Computed values

r²SCAN+rVV10 with HSE06 band edges run on ZnGa2O4(111) deposited on WSe2(0001) finished: valence band lineup (ZnGa2O4 measured from WSe2) = -0.309 eV, conduction band lineup (ZnGa2O4 measured from WSe2) = 2.69 eV
r2SCAN run on Nb2Cr3Si (space group R-3m) finished: lightness (L*) = 82, a* = -1, b* coordinate in CIELAB colour space = 1, chroma C* = 2
r2SCAN run on Pt7Ga (space group Fm-3m) finished: Pt 5d electron count per atom (filled states) = 8.9, Pt 5d-band center vs. E_F (occupied states) = -3.48 eV, Ga 4s electron count per atom (filled states) = 1.3, Ga 4s-band center vs. E_F (occupied states) = -7.06 eV, Ga 4p electron count per atom (filled states) = 2.2, Ga 4p-band center vs. E_F (occupied states) = -5.01 eV
r²SCAN+rVV10 run on copper chromium selenophosphate (space group C2) (remark: At 298 K the displacement of Cu is too large for harmonic theory to hold) finished: Cu-projected ⟨ω_ph⟩ = 33 cm^-1, Cr-projected ⟨ω_ph⟩ = 216 cm^-1, P-projected ⟨ω_ph⟩ = 372 cm^-1, Se-projected ⟨ω_ph⟩ = 141 cm^-1
HSE06 run on MgLi2SiS4 (space group I-42m) finished: calculated lowest direct bandgap = 4.568 eV, median energy of optical excitations = 8.615 eV
r2SCAN run on CuZn/6H-SiC(000-1) interface finished: interface energy E_int = 2.31 J/m²
r2SCAN run on Co2AsTe2, Al substituting for As in a sheet, 1 in 7 finished: substitutional energy = 0.45 eV
r2SCAN run on Li2PaSbO6 (space group R-3) finished: electron density-of-states effective mass = 44 mₑ, conduction band effective density of states N_c at room temperature = 7.3e+21 cm⁻³, energy distance from the lowest conduction band to the next = 0.01 eV, effective mass of a hole (m*_h) = 1.3 mₑ, hole DOS effective mass = 4.0 mₑ, effective density of states at the valence band edge at room temperature = 2e+20 cm⁻³
r2SCAN run on BaAl4S7 (space group Pmn21) finished: Ba 5p electron count per atom (filled states) = 6.0, DOS-weighted average of E − E_VBM over occupied Ba 5p states = -12.41 eV, Al 3p electron count per atom (filled states) = 1.6, S 3p electron count per atom (filled states) = 4.9, DOS-weighted average of E − E_VBM over occupied S 3p states = -2.13 eV
r2SCAN run on Sr2Os3B5 (space group C2) finished: reflectance trough wavelength = 720 nm, minimum reflectance of the dip = 36 %
r2SCAN run on ZnGeN2 (space group I-42d) finished: specific heat (300 K) = 0.429 J g⁻¹ K⁻¹
r2SCAN run on Mg3CrPt12 (space group P4/mmm) finished: enthalpy of formation = -0.56 eV/atom